Simulation summary

crystal	space group	theory	bulk modulus under hydrostatic pressure [GPa]
rhombohedral Bi₂Se₃	R3̄m	r²SCAN+rVV10, under hydrostatic pressure	31